{"compound": "CoGeN2", "space_group": "P63/mmc", "method": "r2SCAN", "volume [Å³/atom]": 10.1}
{"compound": "Fe2Ni (131) surface", "space_group": "Cmcm", "system": "outermost layer Fe2Ni, subsurface Fe2Ni", "method": "r2SCAN", "moment within spheres of topmost atoms (Fe) [μB]": 3.10, "moment within spheres of topmost atoms (Ni) [μB]": 0.92}
{"compound": "Fe0.5Sc0.5F3", "space_group": "R-3c", "system": "random alloy", "method": "r²SCAN+U", "formation energy [eV/atom]": -3.45}
{"compound": "monolayer MoS2 on Fe(110)", "method": "r²SCAN+rVV10 with HSE06 band edges", "remark": "this method failed a lab check: a barrier's change between two contacts, against spectra", "electron barrier [eV]": 0.751, "hole barrier [eV]": 1.33}
{"compound": "NiS6Zr3", "space_group": "R-3", "method": "r2SCAN", "elastic constant (C11) [GPa]": 152, "elastic constant (C12) [GPa]": 38.8, "elastic constant (C13) [GPa]": 34.7, "elastic constant (C33) [GPa]": 109, "elastic constant (C44) [GPa]": 27.4, "elastic constant (C14) [GPa]": 0.3}
{"compound": "CuGdIr", "space_group": "Imma", "method": "r2SCAN", "interband ε2 (0.5 eV)": 48, "interband ε2 (0.75 eV)": 48, "interband ε2 (1 eV)": 42, "interband ε2 (1.25 eV)": 36, "interband ε2 (1.5 eV)": 30, "interband ε2 (2 eV)": 25}
{"compound": "Mg3Sr", "space_group": "R-3m", "method": "r2SCAN", "mean Bader charge (Sr) [e]": 1.22, "mean Bader charge (Mg) [e]": -0.41}
{"compound": "Cu2ZnNiTe4", "space_group": "I-42m", "system": "wavelength: 633, thickness: 10", "method": "r²SCAN+rVV10", "redness a*": 13, "yellowness b*": 54, "chroma C*": 55, "share of sunlight that a flat surface absorbs [%]": 42, "transmittance of daylight through a film 10 nm thick [%]": 76}
{"compound": "Pd3Sn(111) with a silver(111) overlayer", "method": "r²SCAN+rVV10", "work of separation [J/m²]": 2.58, "shortest distance across [Å]": 2.84, "contact potential [eV]": -0.118}
{"compound": "C2H3AgN4", "space_group": "C2/c", "system": "free carriers (electrons)", "method": "r²SCAN + SOC", "Seebeck coefficient at 900 K (doping 1e+18 per cm³) [μV/K]": -696, "Seebeck coefficient at 900 K (doping 1e+19 per cm³) [μV/K]": -498, "Seebeck coefficient at 900 K (doping 1e+20 per cm³) [μV/K]": -301, "Seebeck coefficient at 900 K (doping 1e+21 per cm³) [μV/K]": -113}
{"compound": "AlGe", "space_group": "Pmma", "method": "r2SCAN", "density [g/cm³]": 4.24, "energy above competing phases [meV/atom]": 25, "cohesive energy [eV/atom]": 3.71, "states at Fermi level [per eV per atom]": 0.21}
{"compound": "BaSrSc4In2Ga2", "space_group": "Amm2", "method": "PBEsol", "bulk modulus [GPa]": 48}